DFT results

HSE gives hexagonal AlC2 (P6/mmm) (lattice parameters set to AlB2 values) (remark: without LO-TO splitting) a highest Γ-point phonon frequency of 363 cm⁻¹.
r2SCAN+rVV10 gives melt-quenched amorphous Si0.6N0.4 (ρ = 2.467 g/cm³) (remark: a learned potential made the glass) a hydrostatic pressure of -5.4 GPa.
HSE predicts that orthorhombic TeO3 (Pnma) has a clamped-ion dielectric permittivity ε(∞) of 4.20, a refractive index (RI) of 2.05, a birefringence δ of 0.044, a sub-gap reflectivity R of 0.118 and an electronic dipole polarizability of 5.81 Å³ per formula unit.
r2SCAN+SOC predicts that holes in the valence band of monoclinic Cu2Al2TeSe3 (C2) has a maximum power factor divided by relaxation time at 300 K with a Seebeck coefficient magnitude of at least 100 μV/K of 9.3 ×10¹⁰ W/(m K² s).
r²SCAN gives monoclinic Hf3Pd2Al4 (C2/m) an average QTAIM charge of Hf of 1.24 e, an average QTAIM charge of Pd of -2.52 e and an average QTAIM charge of Al of 0.33 e.
r²SCAN predicts that MgScON (P4/mmm) (remark: without LO-TO splitting) has a highest Γ-point phonon frequency of 558 cm⁻¹.
r²SCAN gives orthorhombic YRuCu (Imma) (-1% biaxial strain parallel to (001)) a distance from Ru to its farthest first-shell neighbor of 2.661 Å and a strain perpendicular to the (001) plane of 1.222 %.
r²SCAN gives rhombohedral Fe6Ga (R-3m) an average atomic basin volume of iron from Bader analysis of 11.7 Å3 and an average atomic basin volume of gallium from Bader analysis of 13.0 Å3.
r²SCAN gives orthorhombic Ru3Ir5 (Cmmm) a per-atom electron population of the occupied Ru(4d) states of 7.2, a centre of gravity of the occupied Ru 4d states with respect to the Fermi energy of -3.27 eV, a per-atom electron population of the occupied Ir(5d) states of 7.8 and a centre of gravity of the occupied Ir 5d states with respect to the Fermi energy of -3.94 eV.
PBE0 gives orthorhombic IrS2 (Pnma) a formation energy from the elements of -0.57 eV/atom. When it is measured, the formation enthalpy is -138 kJ/mol.
r²SCAN predicts that the Rh 3d photoelectron line of A15 V3Rh (reference: rhodium, in space group 225) has an EB referred to the Fermi level of 307.87 eV, a XPS binding energy shift of 0.67 eV, a core-level binding energy shift due to initial-state effects of 0.39 eV and a core-level shift due to final-state effects of 0.27 eV.
HSE gives CsLi2As (Pmmn) (on the lattice of CsLi2Sb) a calculated band-gap energy of 1.11 eV.
HSE gives triclinic C16H16N6O12 (P-1) a calculated minimum vertical gap between the valence and conduction bands of 3.44 eV and a calculated Eg (with SOC) of 3.42 eV.
r2SCAN+U predicts that triclinic InCr(BF4)F2 (P1) has an average on-site force constant of In of 74 N/m, an average on-site force constant of Cr of 227 N/m, an average on-site force constant of B of 572 N/m and an average on-site force constant of F of 178 N/m.
r2SCAN+rVV10 gives orthorhombic TbSeI (Pmmn) (remark: 4f levels left out) a calculated minimum vertical gap between the valence and conduction bands of 2.52 eV, a calculated Eg (with SOC) of 2.29 eV and a calculated smallest same-k valence-to-conduction gap with SOC of 2.29 eV.
r²SCAN predicts that tetragonal Ca2Ni3RuAs4 (P-4m2) has an unscreened plasma frequency of 3.72 eV, an rms electron group velocity at EF of 4.09 ×10⁵ m/s, a ρλ of 16.0 ×10⁻¹⁶ Ω m², a minimum plasma frequency of 2.19 eV, a largest intraband plasma frequency of 4.29 eV and a resistivity × MFP along the best axis of 12.0 ×10⁻¹⁶ Ω m².